DFT results

Crystal  Space group  System  Functional  DOS near EF (about ±0.2 eV) [states/eV per atom]  ΔE relative to the FM-initialized calculation [meV per Fe atom]
GaInFe6B  P-6  spin polarisation off  DFT-r2SCAN  1.798  961.2